Calculated properties

DFT (r2SCAN) predicts that YHfZr (P3m1) has a basal-plane ρλ of 10.65 10⁻¹⁶ Ω m² and a product of resistivity and electron mean free path along the c direction of 11.11 10⁻¹⁶ Ω m². r2SCAN+rVV10 gives bcc V (+1.5% [111] uniaxial strain, lateral dimensions fixed) a basal-plane ρλ of 3.586 10⁻¹⁶ Ω m², a product of resistivity and electron mean free path along the c direction of 3.489 10⁻¹⁶ Ω m², a strain energy of 1.995 meV/atom and a σ (uniaxial, tension positive) of 3.286 GPa. DFT (PBEsol) predicts that intermetallic TaNi (P4/nmm, no. 129) (in the unit cell of TaPd) has a basal-plane ρλ of 10.09 10⁻¹⁶ Ω m² and a product of resistivity and electron mean free path along the c direction of 16.32 10⁻¹⁶ Ω m². DFT (PBEsol) gives intermetallic Rh3Al (I4/mmm, no. 139) a basal-plane ρλ of 14.54 10⁻¹⁶ Ω m² and a product of resistivity and electron mean free path along the c direction of 17.26 10⁻¹⁶ Ω m². DFT (r2SCAN) predicts that intermetallic ZrNi2Cu (P4/mmm, no. 123) has a basal-plane ρλ of 12.31 10⁻¹⁶ Ω m² and a product of resistivity and electron mean free path along the c direction of 31.17 10⁻¹⁶ Ω m². DFT (r2SCAN) predicts that Ta2Ru (I4/mmm) has a basal-plane ρλ of 7.707 10⁻¹⁶ Ω m² and a product of resistivity and electron mean free path along the c direction of 11.45 10⁻¹⁶ Ω m².